{"formula": "Hf₅Se₄", "sg": "#87", "xc": "r²SCAN", "energy above hull [meV/atom]": 138, "cohesive energy [eV/atom]": 5.72, "states at Fermi level [per eV per atom]": 0.37, "unenhanced Sommerfeld coefficient [mJ/(mol K²)]": 7.92, "density [g/cm³]": 10.52, "formation energy with spin-orbit coupling [eV/atom]": -1.059}
{"formula": "Ba₂Ag₄Sn₃Bi", "sg": "#115", "xc": "r²SCAN", "energy above hull [meV/atom]": 52, "cohesive energy [eV/atom]": 3.17, "states at Fermi level [per eV per atom]": 0.47, "unenhanced Sommerfeld coefficient [mJ/(mol K²)]": 11.2, "density [g/cm³]": 7.67, "formation energy with spin-orbit coupling [eV/atom]": -0.404}